1. In₃Al₂LiS₄Se₄ (P4̄): DFT-HSE06 unit cell volume (Z = 1) 353.2 Å³
2. Ba₆SbP₂I₃ (C2/m): r2SCAN+rVV10 unit cell volume (24 atoms) 1000 Å³
3. Ag₃ScP₂O₈ (C2/m): DFT-PBEsol unit cell volume 351.3 Å³, number of formula units Z 2
4. wurtzite ZnTe: PBEsol+D3 unit cell volume 112.4 Å³, number of atoms in the cell 4